Calculated properties

When electrons in the conduction band of Sn5Se7 [C2/m, no. 12] is calculated with HSE06 with spin–orbit coupling, the Seebeck coefficient at room temperature and a carrier concentration of 1e+20 cm⁻³ is -11 uV/K and the Seebeck coefficient at room temperature and a carrier concentration of 1e+21 cm⁻³ is -25 uV/K.